Simulation summary

chalcopyrite CdSnP2 in I-42d | PBEsol | formation enthalpy -0.09 eV/atom [observed: formation enthalpy = -89.8 kJ/mol, or -0.233 eV/atom]
rhombohedral LiSbF6 in R-3, 300 K | r2SCAN | intragranular κ_lat along the a axis (grain size 100 nm) 1.6 W/mK | intragrain lattice thermal conductivity along b for a grain size of 100 nm 1.6 W/mK | lattice thermal conductivity along the c axis within a single 100 nm grain 1.7 W/mK